Computed values

Compound, Space group, Case, Method, Bulk elastic modulus [GPa]
ZrRhNiIn, F-43m, -, DFT (PBEsol), 170
ZnPo, F-43m, -, DFT (r2SCAN), 42
Ti3VC2Sn2, P3m1, -, PET-OMAD-S (machine-learned potential), 138
monoclinic SnSr₂Zn₂, "C2/m, No. 12", -, DFT (r2SCAN), 36
orthorhombic Pd₄TiZr, "Cmmm, No. 65", -, MACE-MPA-0 (machine-learned potential), 146
Ti2SiN, P63/mmc, -, DFT (r2SCAN), 194
triclinic Cu₇O₁₉V₆, "P-1, No. 2", -, r2SCAN+U, 134
monoclinic praseodymium dititanate, -, -, DFT (r2SCAN), 155
rhombohedral CuNi₂Sc₄Zn, "R-3m, No. 166", -, DFT (r2SCAN), 102
monoclinic Ag₄GeS₂SiTe₄, "Cm, No. 8", 1 + 1 superlattice, PET-OMat-S (machine-learned potential), 39
tetragonal Ba₉O₂₇Ta₈Ti, "P4/mmm, No. 123", -, DFT (r2SCAN), 186
CaSc2O4, Pmmn, -, DFT (r2SCAN), 120
MoNbCSn, P-3m1, -, DFT (PBEsol), 188
tetragonal MoTiZn₆, "P4/mmm, No. 123", -, DFT (r2SCAN), 133
TaIrSn, F-43m, -, DFT (r2SCAN), 198
triclinic C₁₄H₁₂N₂O₄Pb, "P-1, No. 2", -, r2SCAN+rVV10, 17